Computed values

According to r2SCAN+rVV10, YCuSnTe₂Se in Cmcm has a calculated electronic band gap of 1.05 eV.